monoclinic LuGa2AlO6 (space group Cm)
functional: PBE+D3(BJ)
unit cell volume: 234.1 Å³
number of formula units Z: 2
volume per atom: 11.70 Å³

trigonal TaSi4C5 (space group P3m1)
functional: GFN1-xTB (tight binding)
unit cell volume: 118.0 Å³
number of formula units Z: 1

trigonal Ti3VC2P2 (space group P3m1)
functional: PET-OMat-S (machine-learned potential)
unit cell volume: 97.62 Å³
number of atoms in the cell: 8

orthorhombic MnPtCoNi5 (space group Pmmm)
functional: SevenNet-0 (machine-learned potential)
unit-cell volume: 93.30 Å³
number of formula units Z: 1

monoclinic SrCa3Pt4Ga2 (space group C2)
functional: BEEF-vdW
unit cell volume: 454.2 Å³
number of formula units Z: 2

monoclinic Au2AgZn (space group Pm)
functional: HSE
unit cell volume: 67.63 Å³
number of atoms in the cell: 4

monoclinic SrTa2V2O11 (space group Cm)
functional: HSE
cell volume V (32 atoms): 477.9 Å³

ZrTiSe6 (space group Pm)
functional: rVV10
volume of the conventional unit cell: 189.4 Å³
number of atoms in the cell: 8

cubic Fr2KGaCl6 (space group Fm-3m)
functional: SCAN
unit cell volume: 1231 Å³
number of atoms in the cell: 40

orthorhombic KFePdF6 (space group Pmma)
functional: HSE
unit-cell volume (Z = 2): 273.8 Å³
volume per atom: 15.21 Å³

orthorhombic VSnO4 (space group Cmmm)
functional: HSE
cell volume (Z = 2): 129.7 Å³

orthorhombic SrBr3 (space group Pmmn)
functional: r²SCAN+rVV10
unit-cell volume: 256.4 Å³
number of atoms in the cell: 8

tetragonal K3CdFe2F9 (space group P4/mmm)
functional: PBE+U
unit cell volume: 237.8 Å³
number of atoms in the cell: 15

orthorhombic BaCu2GeO4 (space group I222)
functional: HSE
cell volume V: 232.8 Å³
number of formula units Z: 2

hexagonal CaCuSi (space group P6_3/mmc)
functional: LDA
cell volume (6 atoms): 113.5 Å³

tetragonal NbPdZn2 (space group P4/mmm)
functional: r²SCAN
unit-cell volume: 477.1 Å³
number of formula units Z: 8
volume per atom: 14.91 Å³